Simulation summary

Mg₂VWO₆ (#1) / r²SCAN+U / computed band-gap energy 0.89 eV
BaHfSi₃O₉ (#188), 300 K / r2SCAN / lattice heat conductivity 2.8 W/m-K / isotopically pure lattice thermal conductivity 2.8 W/m-K / κL at 100 nm grain size 1.9 W/m-K / phonon thermal diffusivity Dph 1.4 mm²/s / CV per unit volume 1.94 MJ/(m³ K) / specific-heat-weighted anharmonic phonon linewidth in percent of frequency 1.8
Cu₂HgSiS₄ (#121) / PET-MAD-S 1.6+D3(BJ) (machine-learned potential) / average volume per atom 18.9 Å³/atom
Ag₂PdF₆ (#136), electron carriers / HSE06+SOC / S (600 K, doping 1e+18 cm⁻³) -706 μV/K / S (600 K, doping 1e+19 cm⁻³) -508 μV/K / S (600 K, doping 1e+20 cm⁻³) -309 μV/K / S (600 K, doping 1e+21 cm⁻³) -115 μV/K
Cs₂TlTcCl₆ (#225) / r²SCAN+rVV10 / magnetic moment per atom 0.00 μB/atom
HgAsP (#160), electron carriers / HSE06+SOC / S (300 K, doping 1e+18 cm⁻³) -382 μV/K / S (300 K, doping 1e+19 cm⁻³) -200 μV/K / S (300 K, doping 1e+20 cm⁻³) -100 μV/K / S (300 K, doping 1e+21 cm⁻³) -34 μV/K
AgInS₁.₇₉₂Se₀.₂₀₈ (#122), chemically disordered alloy / r²SCAN+rVV10 / mixing energy 1.0 meV atom⁻¹ / ΔH_mix/[x(1 − x)] 0.021 eV per shared site / mass per unit volume 5.01 g cm⁻³ / (V − V_Vegard)/V_Vegard -0.1 %
YBi₂SbO₈ (#65) / r2SCAN / R at λ = 450 nm 18 % / R at λ = 550 nm 17 % / R at λ = 633 nm 13 % / R at λ = 650 nm 12 %